DFT results

Ni2AgSi4 (R-3m, No. 166) by DFT (r2SCAN) (remark: metallic, and in good metals electrons carry most of the heat) -> B/G ratio 2.32, longitudinal sound velocity 6.21 km s⁻¹, shear-wave speed cs 3.25 km s⁻¹, average elastic wave velocity vm 3.63 km s⁻¹, TD 447 K, lower limit of lattice thermal conductivity 1.2 W/m·K
Ca5Pt2Ga (I4/mcm, No. 140) by DFT (r2SCAN) (remark: metallic, and in good metals electrons carry most of the heat) -> B/G ratio 1.92, longitudinal sound velocity 3.79 km s⁻¹, shear-wave speed cs 2.10 km s⁻¹, average elastic wave velocity vm 2.34 km s⁻¹, TD 233 K, lower limit of lattice thermal conductivity 0.50 W/m·K
Ca4Al2Si2O11 (C2) by DFT (r2SCAN) -> B/G ratio 1.73, longitudinal sound velocity 8.66 km s⁻¹, shear-wave speed cs 4.95 km s⁻¹, average elastic wave velocity vm 5.50 km s⁻¹, TD 742 K, lower limit of lattice thermal conductivity 2.1 W/m·K
Sc5Zr (P-62m) by DFT (r2SCAN) (remark: metallic, and in good metals electrons carry most of the heat) -> B/G ratio 1.71, longitudinal sound velocity 5.54 km s⁻¹, shear-wave speed cs 3.17 km s⁻¹, average elastic wave velocity vm 3.53 km s⁻¹, TD 362 K, lower limit of lattice thermal conductivity 0.78 W/m·K
TaVSb4 (Cm, No. 8) by DFT (r2SCAN) (remark: metallic, and in good metals electrons carry most of the heat) -> B/G ratio 1.26, longitudinal sound velocity 4.53 km s⁻¹, shear-wave speed cs 2.81 km s⁻¹, average elastic wave velocity vm 3.10 km s⁻¹, TD 330 K, lower limit of lattice thermal conductivity 0.72 W/m·K
Ag5(BF4)2F4 (P-1, No. 2) by DFT (r2SCAN) -> B/G ratio 4.01, longitudinal sound velocity 3.31 km s⁻¹, shear-wave speed cs 1.43 km s⁻¹, average elastic wave velocity vm 1.62 km s⁻¹, TD 204 K, lower limit of lattice thermal conductivity 0.62 W/m·K
AlCrO3 (R-3) by r²SCAN+U -> B/G ratio 1.73, longitudinal sound velocity 9.67 km s⁻¹, shear-wave speed cs 5.52 km s⁻¹, average elastic wave velocity vm 6.13 km s⁻¹, TD 874 K, lower limit of lattice thermal conductivity 2.6 W/m·K
Chevrel phase LiMo6Se8 by DFT (r2SCAN) (remark: metallic, and in good metals electrons carry most of the heat) -> B/G ratio 4.10, longitudinal sound velocity 3.05 km s⁻¹, shear-wave speed cs 1.31 km s⁻¹, average elastic wave velocity vm 1.48 km s⁻¹, TD 160 K, lower limit of lattice thermal conductivity 0.42 W/m·K
La3CuGa10 (Pmmm, No. 47) by DFT (r2SCAN) (remark: metallic, and in good metals electrons carry most of the heat) -> B/G ratio 1.42, longitudinal sound velocity 4.72 km s⁻¹, shear-wave speed cs 2.85 km s⁻¹, average elastic wave velocity vm 3.15 km s⁻¹, TD 341 K, lower limit of lattice thermal conductivity 0.77 W/m·K
MoNi5Zn4 (P4/mmm) by DFT (r2SCAN) (remark: metallic, and in good metals electrons carry most of the heat) -> B/G ratio 2.21, longitudinal sound velocity 5.70 km s⁻¹, shear-wave speed cs 3.03 km s⁻¹, average elastic wave velocity vm 3.38 km s⁻¹, TD 442 K, lower limit of lattice thermal conductivity 1.3 W/m·K
YMn2PN (Cmcm) by DFT (r2SCAN) (remark: metallic, and in good metals electrons carry most of the heat) -> B/G ratio 1.32, longitudinal sound velocity 6.23 km s⁻¹, shear-wave speed cs 3.83 km s⁻¹, average elastic wave velocity vm 4.22 km s⁻¹, TD 523 K, lower limit of lattice thermal conductivity 1.3 W/m·K
SrCaCu2Ga2 (P-3m1, No. 164) by DFT (r2SCAN) (remark: metallic, and in good metals electrons carry most of the heat) -> B/G ratio 2.70, longitudinal sound velocity 3.89 km s⁻¹, shear-wave speed cs 1.94 km s⁻¹, average elastic wave velocity vm 2.17 km s⁻¹, TD 231 K, lower limit of lattice thermal conductivity 0.55 W/m·K
MoPtSi (Pnma, No. 62) by DFT (r2SCAN) (remark: metallic, and in good metals electrons carry most of the heat) -> B/G ratio 2.55, longitudinal sound velocity 5.56 km s⁻¹, shear-wave speed cs 2.82 km s⁻¹, average elastic wave velocity vm 3.16 km s⁻¹, TD 387 K, lower limit of lattice thermal conductivity 1.1 W/m·K
Ba3ZrTi2O9 (P-3m1, No. 164) by DFT (r2SCAN) -> B/G ratio 1.57, longitudinal sound velocity 7.24 km s⁻¹, shear-wave speed cs 4.25 km s⁻¹, average elastic wave velocity vm 4.71 km s⁻¹, TD 591 K, lower limit of lattice thermal conductivity 1.6 W/m·K
Nb7Pt (R-3m, No. 166) by DFT (r2SCAN) (remark: metallic, and in good metals electrons carry most of the heat) -> B/G ratio 2.78, longitudinal sound velocity 5.35 km s⁻¹, shear-wave speed cs 2.64 km s⁻¹, average elastic wave velocity vm 2.96 km s⁻¹, TD 340 K, lower limit of lattice thermal conductivity 0.88 W/m·K
Au2SbSe (Cm, No. 8) by DFT (r2SCAN) (remark: metallic, and in good metals electrons carry most of the heat) -> B/G ratio 2.47, longitudinal sound velocity 2.27 km s⁻¹, shear-wave speed cs 1.17 km s⁻¹, average elastic wave velocity vm 1.31 km s⁻¹, TD 134 K, lower limit of lattice thermal conductivity 0.31 W/m·K
Ca3Pd3Ge2 (Pnma, No. 62) by DFT (r2SCAN) (remark: metallic, and in good metals electrons carry most of the heat) -> B/G ratio 2.56, longitudinal sound velocity 4.22 km s⁻¹, shear-wave speed cs 2.14 km s⁻¹, average elastic wave velocity vm 2.40 km s⁻¹, TD 258 K, lower limit of lattice thermal conductivity 0.62 W/m·K
SrAuAs (P63/mmc, No. 194) by DFT (r2SCAN) -> B/G ratio 1.76, longitudinal sound velocity 3.72 km s⁻¹, shear-wave speed cs 2.12 km s⁻¹, average elastic wave velocity vm 2.35 km s⁻¹, TD 240 K, lower limit of lattice thermal conductivity 0.52 W/m·K
YPtCu4 (F-43m) by DFT (r2SCAN) (remark: metallic, and in good metals electrons carry most of the heat) -> B/G ratio 2.91, longitudinal sound velocity 4.49 km s⁻¹, shear-wave speed cs 2.18 km s⁻¹, average elastic wave velocity vm 2.45 km s⁻¹, TD 301 K, lower limit of lattice thermal conductivity 0.84 W/m·K
ZrPtGa2 (Cmcm) by DFT (r2SCAN) (remark: metallic, and in good metals electrons carry most of the heat) -> B/G ratio 2.33, longitudinal sound velocity 4.82 km s⁻¹, shear-wave speed cs 2.52 km s⁻¹, average elastic wave velocity vm 2.82 km s⁻¹, TD 328 K, lower limit of lattice thermal conductivity 0.84 W/m·K
Cr8Fe (I4/mmm, No. 139) by DFT (r2SCAN) (remark: metallic, and in good metals electrons carry most of the heat) -> B/G ratio 0.96, longitudinal sound velocity 6.38 km s⁻¹, shear-wave speed cs 4.22 km s⁻¹, average elastic wave velocity vm 4.61 km s⁻¹, TD 589 K, lower limit of lattice thermal conductivity 1.5 W/m·K
MgAlCrS4 (Imma, No. 74) by DFT (r2SCAN) -> B/G ratio 2.27, longitudinal sound velocity 6.90 km s⁻¹, shear-wave speed cs 3.64 km s⁻¹, average elastic wave velocity vm 4.06 km s⁻¹, TD 455 K, lower limit of lattice thermal conductivity 1.1 W/m·K
Ni2SnSe3 (P-3m1, No. 164) by DFT (r2SCAN) (remark: metallic, and in good metals electrons carry most of the heat) -> B/G ratio 1.86, longitudinal sound velocity 3.94 km s⁻¹, shear-wave speed cs 2.21 km s⁻¹, average elastic wave velocity vm 2.46 km s⁻¹, TD 273 K, lower limit of lattice thermal conductivity 0.65 W/m·K
NbMoAl6 (P4/mmm) by DFT (r2SCAN) (remark: metallic, and in good metals electrons carry most of the heat) -> B/G ratio 1.29, longitudinal sound velocity 7.80 km s⁻¹, shear-wave speed cs 4.81 km s⁻¹, average elastic wave velocity vm 5.31 km s⁻¹, TD 636 K, lower limit of lattice thermal conductivity 1.6 W/m·K
Mg7Zn5 (C2/m, No. 12) by DFT (r2SCAN) (remark: metallic, and in good metals electrons carry most of the heat) -> B/G ratio 2.18, longitudinal sound velocity 4.76 km s⁻¹, shear-wave speed cs 2.54 km s⁻¹, average elastic wave velocity vm 2.83 km s⁻¹, TD 320 K, lower limit of lattice thermal conductivity 0.78 W/m·K
Fe13Co3 (P4/mmm, No. 123) by DFT (r2SCAN) (remark: metallic, and in good metals electrons carry most of the heat) -> B/G ratio 2.14, longitudinal sound velocity 6.18 km s⁻¹, shear-wave speed cs 3.32 km s⁻¹, average elastic wave velocity vm 3.70 km s⁻¹, TD 489 K, lower limit of lattice thermal conductivity 1.4 W/m·K
strontium metavanadate (SrV2O6) (C2/m, No. 12) by DFT (r2SCAN) -> B/G ratio 1.18, longitudinal sound velocity 4.05 km s⁻¹, shear-wave speed cs 2.56 km s⁻¹, average elastic wave velocity vm 2.81 km s⁻¹, TD 337 K, lower limit of lattice thermal conductivity 0.82 W/m·K
La3RuAl3Si2 (P-62m, No. 189) by DFT (r2SCAN) (remark: metallic, and in good metals electrons carry most of the heat) -> B/G ratio 1.72, longitudinal sound velocity 5.02 km s⁻¹, shear-wave speed cs 2.87 km s⁻¹, average elastic wave velocity vm 3.19 km s⁻¹, TD 338 K, lower limit of lattice thermal conductivity 0.76 W/m·K
WCo2Rh (Cmcm, No. 63) by DFT (r2SCAN) (remark: metallic, and in good metals electrons carry most of the heat) -> B/G ratio 2.04, longitudinal sound velocity 5.69 km s⁻¹, shear-wave speed cs 3.10 km s⁻¹, average elastic wave velocity vm 3.46 km s⁻¹, TD 443 K, lower limit of lattice thermal conductivity 1.2 W/m·K
Y2MgNi9 (R3m, No. 160) by DFT (r2SCAN) (remark: metallic, and in good metals electrons carry most of the heat) -> B/G ratio 2.24, longitudinal sound velocity 5.61 km s⁻¹, shear-wave speed cs 2.97 km s⁻¹, average elastic wave velocity vm 3.32 km s⁻¹, TD 414 K, lower limit of lattice thermal conductivity 1.1 W/m·K
PbSn3Te4 (Pm-3m, No. 221) by r²SCAN+rVV10 -> B/G ratio 1.56, longitudinal sound velocity 3.50 km s⁻¹, shear-wave speed cs 2.06 km s⁻¹, average elastic wave velocity vm 2.28 km s⁻¹, TD 213 K, lower limit of lattice thermal conductivity 0.42 W/m·K
NbV2S6 (C2/m) by r²SCAN+rVV10 (remark: metallic, and in good metals electrons carry most of the heat) -> B/G ratio 1.58, longitudinal sound velocity 4.16 km s⁻¹, shear-wave speed cs 2.44 km s⁻¹, average elastic wave velocity vm 2.70 km s⁻¹, TD 301 K, lower limit of lattice thermal conductivity 0.71 W/m·K